{"compound": "AgPt7", "space_group": "R-3m, no. 166", "system": "at 7.5 GPa", "method": "r2SCAN meta-GGA", "relative change in volume ΔV/V_0 [%]": -2.812}
{"compound": "ScInAl2N4", "space_group": "P-4m2, no. 115", "system": "(001)-plane biaxial strain: +0.8%", "method": "PET-OMat-S (machine-learned potential)", "E_strained − E_unstrained [meV per atom]": 0.936, "mean in-plane stress σ_∥ (positive = tensile) [GPa]": 1.482}
{"compound": "Ba3Bi2RuO9", "space_group": "P-3c1", "method": "r2SCAN meta-GGA", "unsigned quadrupole coupling constant (QCC) of Ru [MHz]": 11.9, "maximum ruthenium nuclear quadrupole resonance (NQR) frequency [MHz]": 3.56}
{"compound": "Ni8SiAs2", "space_group": "C2/m, no. 12", "method": "r2SCAN meta-GGA", "resistivity–mean free path product along the worst axis [×10⁻¹⁶ Ω m²]": 20.1}